DFT results

| Formula | Space group | Theory | Remark | Magnetic moment [μB/formula unit] |
|---|---|---|---|---|
| Sn<sub>2</sub>Te<sub>5</sub> | C2/m, no. 12 | rev-vdW-DF2 | - | 0.00 |
| LaBiSbO<sub>6</sub> | C2/c, no. 15 | r²SCAN+rVV10 | - | 0.00 |
| alpha-silver vanadium trioxide | - | r²SCAN+U | - | 0.00 |
| FePdNi2B2 | Fmm2 | DFT (r2SCAN) | another spin order may be lower | 2.84 |
| 6H hexagonal perovskite Ba<sub>3</sub>Cr<sub>2</sub>MoO<sub>9</sub> | - | DFT (r2SCAN) | - | 0.00 |
| VSe | Cmcm | PBE+D3(BJ)-ATM | - | 0.00 |
| RuOs<sub>3</sub>Si<sub>4</sub> | Im-3m, no. 229 | DFT (r2SCAN) | - | 0.00 |
| CoBi2O6 | P-31m | PBEsol+SOC | other calculations of this phase find no net moment | 3.11 |
| Ni3In4 | C2/m | DFT (r2SCAN) | - | 0.00 |
| Th2Co14B | P42/mnm | DFT (r2SCAN) | - | 20.01 |
| MnFeNi<sub>2</sub> | P4/mmm, no. 123 | DFT (r2SCAN) | - | 8.2 |
| YHO | Pnma | DFT (r2SCAN) | - | 0.00 |